Calculated properties

We ran MS-B86bl on BaHIO (space group P63mc, no. 186) and found that its hole effective mass (harmonic mean over directions) is 1.315 m0. We ran r²SCAN on CdAl (space group P63/mmc) and found that its modulus of elasticity in shear is 24 GPa and its tensile modulus is 65 GPa.